Calculated properties

compound & space group & case & functional & remark & result \\
\hline
Sn5SSe4 & C2/m & at 3 GPa & TASK & - & reflectance at 589 nm 56.00 %; refractive index at 589 nm 5.090; extinction coefficient at 589 nm 3.030; refractive index at 193 nm 0.928; extinction coefficient at 193 nm 1.891 \\
half-Heusler AsIrTi & - & positive charge carriers (holes) & r²SCAN+SOC & The undoped crystal's own electrons and holes change the coefficient by 10 μV/K or more up to 10¹⁸ per cm³ at 900 K, and the second set's often at heavier doping and lower temperature too. Those values hang on the gap, and on giving electrons and holes the same relaxation time. r2SCAN usually makes a gap too narrow. HSE06 gives these bands a gap of 1.42 eV & highest power factor over relaxation time (with a coefficient of at least 100 microvolt per K, 300 K) 7.9 ×10¹⁰ W/(m K² s) \\
CrIr$_6$Mn$_3$Nb$_2$ & C2/m, monoclinic & - & PBEsol+DMFT & - & largest lasting moment of a d shell in the paramagnet 1.822 μB; largest instantaneous moment of a d shell 2.621 μB; mass enhancement of the quasiparticles 3.141 \\
HfO$_6$Si$_2$ & Ibam, orthorhombic & - & r2SCAN & - & bulk modulus 24 GPa \\
PdSc$_4$Te & Pnma, orthorhombic & - & r2SCAN & - & states at the Fermi level 0.76 per eV per atom \\
Ga$_{16}$Ge$_8$N$_{32}$SnZn$_7$ & I$\bar{4}$2m, tetragonal & - & r²SCANh & - & energy of formation -0.44 eV per atom \\
CuGaTeSe & Cc & Se vacancy, in the growth that favours it most & r²SCAN+rVV10 with HSE06 band edges & - & formation energy with Fermi level in mid gap 1.97 eV \\
PdSiS3 & Pmma & - & rev-vdW-DF2 & - & volume 21.3 Å³ per atom \\